DFT results

r²SCAN predicts that BaPt5Ga3 in Cmcm has a width of hyperbolic range of 0.00 eV and a mean interband ε2 from 800 to 2500 nm of 42.

r²SCAN gives Sc2AgAl2 in C2/m a width of hyperbolic range of 0.00 eV and a mean interband ε2 from 800 to 2500 nm of 40.

r²SCAN predicts that BaRhIrGa2 in I-4m2 has a width of hyperbolic range of 0.00 eV and a mean interband ε2 from 800 to 2500 nm of 34.

r²SCAN gives Ca3Au4In2Ga2 in P-3m1 a width of hyperbolic range of 0.00 eV and a mean interband ε2 from 800 to 2500 nm of 27.

r²SCAN gives Rh2Be7 in Cmcm a width of hyperbolic range of 0.00 eV and a mean interband ε2 from 800 to 2500 nm of 36.

r²SCAN gives Zr3PdN in Cmcm a width of hyperbolic range of 0.00 eV and a mean interband ε2 from 800 to 2500 nm of 34.

r²SCAN gives ScAu4Si2 in Cmmm a width of hyperbolic range of 0.00 eV and a mean interband ε2 from 800 to 2500 nm of 34.

r²SCAN predicts that LaAlSi in I-4m2 has a width of hyperbolic range of 0.00 eV and a mean interband ε2 from 800 to 2500 nm of 38.

r²SCAN gives ScAu6In in C2/m a width of hyperbolic range of 0.00 eV and a mean interband ε2 from 800 to 2500 nm of 45.

r²SCAN gives LaPd5P2 in Immm a width of hyperbolic range of 0.00 eV and a mean interband ε2 from 800 to 2500 nm of 31.

r²SCAN+rVV10 predicts that Sr3Ir in Cmcm has a width of hyperbolic range of 0.00 eV and a mean interband ε2 from 800 to 2500 nm of 21.

r²SCAN predicts that AgGa5Al2 in P1 has a width of hyperbolic range of 0.00 eV and a mean interband ε2 from 800 to 2500 nm of 86.